First-principles data

Interstitial hydrogen in orthorhombic CaB<sub>4</sub>S<sub>7</sub> (space group Pmn2<sub>1</sub>) was studied in HSE06, where its (1−/1+) transition level above the valence band equals 1.81 eV and its (1−/1+) transition level below the conduction band equals 1.96 eV. As on S's site in ZrS3 (space group Cmcm) (site 8g at 0.2 0.91 0.25) was studied in HSE06, where its (1−/0) acceptor level above the valence band equals 1.23 eV and its (1−/0) acceptor level below the conduction band equals 0.60 eV. Within r2SCAN, interstitial hydrogen in 2H-molybdenum disulphide is found to have a (0/1+) donor level above the valence band of 0.66 eV and a (1−/0) acceptor level above the valence band of 0.85 eV. An oxygen vacancy defect in monoclinic strontium selenate (SrSeO<sub>4</sub>) (space group P2<sub>1</sub>/c) (site 4e at 0.41 0.22 0.12) was studied in r²SCAN with HSE06 band edges (remark: further charges may be stable), where its (1+/2+) double donor level above the valence band equals 1.51 eV, its (1+/2+) double donor level below the conduction band equals 4.45 eV, its (0/1+) donor level above the valence band equals 1.57 eV and its (0/1+) donor level below the conduction band equals 4.40 eV. Interstitial O in hexagonal Y2O2S (space group P-3m1) was studied in HSE06 (remark: further charges may be stable), where its (0/2+) transition level above the valence band equals 0.25 eV, its (0/2+) transition level below the conduction band equals 3.89 eV, its (2−/0) transition level above the valence band equals 1.77 eV and its (2−/0) transition level below the conduction band equals 2.37 eV. Within r²SCAN with HSE06 band edges, antisite tellurium on the germanium sublattice in trigonal MgGeTeO<sub>6</sub> (space group P-31c) (remark: further charges may be stable) is found to have a (1+/2+) double donor level above the valence band of 3.20 eV, a (1+/2+) double donor level below the conduction band of 1.52 eV, a (0/1+) donor level above the valence band of 3.25 eV and a (0/1+) donor level below the conduction band of 1.48 eV. Within DD-RSH-CAM, a magnesium self-interstitial in beta-magnesium molybdate is found to have a (1+/2+) double donor level above the valence band of 4.35 eV and a (1+/2+) double donor level below the conduction band of 2.84 eV. Within r²SCAN with HSE06 band edges, substitutional lithium on the magnesium site in triclinic calcium magnesium pyrophosphate (CaMgP<sub>2</sub>O<sub>7</sub>) (space group P-1) (remark: further charges may be stable) is found to have a (1−/0) acceptor level above the valence band of 1.83 eV and a (1−/0) acceptor level below the conduction band of 5.39 eV. Substitutional silicon on the arsenic site in alpha-quartz-type gallium arsenate was studied in r²SCAN with HSE06 band edges (remark: further charges may be stable), where its (1−/0) acceptor level above the valence band equals 2.52 eV and its (1−/0) acceptor level below the conduction band equals 2.88 eV. Interstitial hydrogen in cubic ordered Hg<sub>0.25</sub>Cd<sub>0.75</sub>S (space group P-43m) was studied in r²SCAN+rVV10 with HSE06 band edges, where its (0/1+) donor level above the valence band equals 1.65 eV and its (0/1+) donor level below the conduction band equals 0.01 eV. A titanium self-interstitial in orthorhombic STO (SrTiO<sub>3</sub>) (space group Imma) was studied in r²SCAN with HSE06 band edges (remark: further charges may be stable; By its imaginary polar vibration the perfect crystal would distort at 0 K, and these numbers are for the undistorted form), where its (3+/4+) transition level above the valence band equals 2.64 eV. Substitutional nickel on the zinc site in tetragonal BeZnSi<sub>2</sub>N<sub>4</sub> (space group I-4) was studied in r²SCAN with HSE06 band edges, where its (0/1+) donor level above the valence band equals 1.60 eV, its (0/1+) donor level below the conduction band equals 3.18 eV, its (1−/0) acceptor level above the valence band equals 3.64 eV and its (1−/0) acceptor level below the conduction band equals 1.14 eV.